Calculated properties

According to r²SCAN, Ti3Mn [Pm-3n] has a maximum local moment m_max of 3.46 Bohr magnetons, a magnetic polarization J of 0.12 T, an absolute DOS spin polarization at EF of 24 % and an energy of the lowest non-ferromagnetic order relative to the ferromagnetic state of 118.8 meV per magnetic atom.
According to PET-OMAD-S (machine-learned potential), Ga5Sc3N8 [P3m1] has a VRH shear modulus G of 66.13 GPa, a Young's modulus (Voigt–Reuss–Hill average) of 174.4 GPa, an elastic tensor component C11 of 264.4 GPa, an elastic tensor component C12 of 112.0 GPa, an elastic tensor component C13 of 105.2 GPa and an elastic tensor component C33 of 266.3 GPa.